SevenNet-l3i5 (machine-learned potential) gives Cs2LiTlCl6 (space group Fm-3m) a cell volume (Z = 4) of 1196 Å³ and a volume per atom of 29.90 Å³.

r2SCAN+rVV10 gives (H3O)2SnCl6 (space group P321, trigonal) a cell volume of 241.2 Å³ and a number of formula units Z of 1.

DFT-r2SCAN predicts that ThPdAl (space group P-62m, hexagonal) has a cell volume of 192.4 Å³ and a number of atoms in the cell of 9.

DFT-PBE predicts that Zn2SSe (space group R3m, rhombohedral) has a cell volume (hexagonal axes) of 267.5 Å³, a number of formula units Z of 3 and a volume per atom of 22.29 Å³.

DFT-PBEsol predicts that TiTaW2 (space group P4mm, tetragonal) has a cell volume (4 atoms) of 64.63 Å³.

BEEF-vdW gives Cd5ZnS4Se2 (space group Pmm2, orthorhombic) a cell volume (12 atoms) of 321.0 Å³.

DFT-r2SCAN predicts that CoGeAs (space group P21/c, monoclinic) has a cell volume (12 atoms) of 180.6 Å³.

DFT-PBE gives CdZrCSe (space group P3m1, trigonal) a cell volume (Z = 1) of 93.20 Å³.